Formula & Symmetry & Functional & Wavenumber of the lowest-lying optical phonon at the Brillouin zone centre (negative if imaginary) [cm⁻¹] \\
\hline
MgWPd6 & P4/mmm & EAM (force field) & 85.48 \\